According to r²SCAN, Al$_2$Ga$_8$Zn (space group P4/mmm) has an unscreened Drude ħω_p of 8.93 eV, a lowest unscreened intraband plasma energy over electric-field directions of 7.94 eV, a lowest plasmon frequency of 13.87 eV, a plasmonic FOM (−Re ε/Im ε) at 633 nm of 3.1, an α$_s$ (opaque sample) of 7 % and a daylight transmittance of a 10 nm film of 9 %. According to r²SCAN, AlAg$_5$La$_6$ (space group Cmmm) has an unscreened Drude ħω_p of 3.05 eV, a lowest plasmon frequency of 10.97 eV, a plasmonic FOM (−Re ε/Im ε) at 633 nm of 0.37, an α$_s$ (opaque sample) of 41 %, a daylight transmittance of a 10 nm film of 33 % and a hyperbolic bandwidth of 0.00 eV. According to r2SCAN+rVV10, GaY$_5$Te$_4$ (space group I4/m) has an unscreened Drude ħω_p of 3.52 eV, a lowest unscreened intraband plasma energy over electric-field directions of 3.33 eV, a lowest plasmon frequency of 15.67 eV, an α$_s$ (opaque sample) of 61 %, a daylight transmittance of a 10 nm film of 47 % and a hyperbolic bandwidth of 0.00 eV. At the r²SCAN level, Pd$_6$Ba$_2$GeSb (space group C2/m) shows an unscreened Drude ħω_p of 2.81 eV, a lowest unscreened intraband plasma energy over electric-field directions of 2.27 eV, a lowest plasmon frequency of 10.27 eV, an α$_s$ (opaque sample) of 49 %, a daylight transmittance of a 10 nm film of 28 % and a hyperbolic bandwidth of 0.00 eV. According to r²SCAN, ordered In$_{1.5}$Ga$_{0.5}$Sn (space group Cmmm) has an unscreened Drude ħω_p of 7.67 eV, a lowest unscreened intraband plasma energy over electric-field directions of 4.89 eV, a lowest plasmon frequency of 11.98 eV, a plasmonic FOM (−Re ε/Im ε) at 633 nm of 1.1, an α$_s$ (opaque sample) of 18 % and a daylight transmittance of a 10 nm film of 12 %. At the r²SCAN level, Hf2Pd2Ga3 (space group C2/m) shows an unscreened Drude ħω_p of 3.48 eV, a lowest unscreened intraband plasma energy over electric-field directions of 2.68 eV, a lowest plasmon frequency of 14.98 eV, an α$_s$ (opaque sample) of 43 %, a daylight transmittance of a 10 nm film of 18 % and a hyperbolic bandwidth of 0.00 eV. According to r²SCAN, Cr2ZnC (space group P63/mmc) has an unscreened Drude ħω_p of 3.03 eV, a lowest plasmon frequency of 14.28 eV, an α$_s$ (opaque sample) of 46 %, a daylight transmittance of a 10 nm film of 19 % and an average interband ε₂ between 800 and 2500 nm of 27. According to r²SCAN, TiCuZnSn (space group Pmmm) has an unscreened Drude ħω_p of 4.43 eV, a lowest unscreened intraband plasma energy over electric-field directions of 4.05 eV, a lowest plasmon frequency of 15.04 eV, an α$_s$ (opaque sample) of 50 %, a daylight transmittance of a 10 nm film of 25 % and a hyperbolic bandwidth of 0.00 eV.